Calculations on Sr3As2O (space group Pbam) with r²SCAN+rVV10 yield a shear modulus of elasticity of 32.0 GPa, a Young modulus of 78.7 GPa, a Poisson ratio of 0.23, a volumetric mass density of 4.87 g/cm³, a B of 46.4 GPa and a universal anisotropy of 0.35.
With hybrid DFT (HSE06), we obtain for AgGa(SO4)2 (space group C2/m, monoclinic) a calculated band gap of 5.0 eV.